CuAl₈ (I4/mmm) by DFT-HSE06 => unit cell volume (Z = 2) 283.3 Å³
CdCoO₂ (R-3m) by DFT-PBEsol => unit cell volume (hexagonal axes) 131.1 Å³, number of formula units Z 3
LaCuP (P63/mmc) by SevenNet-0 (machine-learned potential) => unit cell volume 121.9 Å³, number of formula units Z 2
Ti3Mo2Rh (P4/mmm) by PET-OMAD-S (machine-learned potential) => unit cell volume 89.63 Å³, number of formula units Z 1
Nb5Sn (P2/m) by r2SCAN+rVV10+SOC => unit cell volume 110.1 Å³, number of formula units Z 1, volume per atom 18.36 Å³
FeNiP (P-62m) by DFT-r2SCAN => unit cell volume 101.8 Å³, number of formula units Z 3
Bi₃SbSSeTe₄ (Cm) by SevenNet-0+D3(BJ) (machine-learned potential) => unit cell volume 620.3 Å³, number of atoms in the cell 20, volume per atom 31.01 Å³
Mg₃Ir₂PdIn₃ (P-62m) by DFT-PBEsol => unit cell volume (Z = 1) 159.3 Å³
Ge₃Si₅ (R3m) by DFT-PBEsol => unit cell volume (hexagonal axes) 502.6 Å³, number of formula units Z 3
MoGeC₂ (P3m1) by PET-MAD-S 1.6 (machine-learned potential) => unit cell volume (Z = 2) 99.20 Å³, volume per atom 12.40 Å³
Ga₃Al₅N₇Sb (P3m1) by DFT-r2SCAN => unit cell volume (Z = 1) 204.6 Å³, volume per atom 12.79 Å³
β-PbO2 (P42/mnm) by DFT-HSE06 => unit cell volume (Z = 2) 83.09 Å³
ZnPt(CN)₄ (P4₂/mcm) by DFT-r2SCAN => unit cell volume (20 atoms) 386.2 Å³, volume per atom 19.31 Å³
Zr₂AlBiTe₂ (P-4m2) by MACE-MPA-0 (machine-learned potential) => unit cell volume (6 atoms) 143.4 Å³
HfZrO₄ (I4₁/a) by SevenNet-0+D3(BJ) (machine-learned potential) => unit cell volume 270.2 Å³, number of atoms in the cell 24
Co3PdPt2 (P3m1) by MACE-MPA-0 (machine-learned potential) => unit cell volume 82.07 Å³, number of atoms in the cell 6, volume per atom 13.68 Å³